crystal & symmetry & method & remark & result & experimental value \\
\hline
GeSi₃W₂ & P4mm, no. 99 & GGA-PBEsol & - & average DOS within approximately ±0.2 eV of the Fermi level 0.119 states/eV per atom; G_H 184.9 GPa; polycrystalline Young's modulus (Hill) 433.7 GPa; C11 417.2 GPa; C12 126.5 GPa; C13 100.2 GPa & - \\
EuCN2 & R-3m & r²SCAN & - & magnetic moment per atom 1.8 μB per atom & - \\
CN₂NbW₂ & P6̄m2, no. 187 & PET-OMat-S (machine-learned potential) & without LO-TO splitting & highest-frequency Γ mode without LO–TO splitting 641 cm⁻¹ & - \\
W₂Zr & Fd3̄m, no. 227 & GGA-PBEsol & - & lattice constant a 7.579 Å; D_calc 14.01 g/cm³; mean nearest-neighbour distance 2.834 Å; minimum first-shell coordination distance d_min of W 2.679 Å; maximum distance from W to its first-shell neighbors 2.679 Å & a = 7.63 Å (C15), density 14.31 g/cm³ (Cu2Mg type) \\